Simulation summary

- MgLa2HfO6 (space group R-3), on the lattice of MgLa2GeO6: DFT-PBEsol lowest zone-centre optic mode frequency (negative when imaginary) -75.20 cm^-1, average electronic part of the relative permittivity 4.863, isotropically averaged refractive index n(λ → ∞) 2.205, optical birefringence (extraordinary minus ordinary) -0.095